Calculated properties

With r²SCAN, we obtain for Sb on Ge's site next to Sb on Ge's site in diamond-cubic Ge (Fd-3m) a minimum computed energy of the pair at 4.01 Å relative to the pair at its shortest separation (total charge +2) of -0.18 eV, a minimum computed energy of the pair at 4.71 Å relative to the pair at its shortest separation (total charge +2) of -0.23 eV and a minimum computed energy of the pair at 5.68 Å relative to the pair at its shortest separation (total charge +2) of -0.25 eV.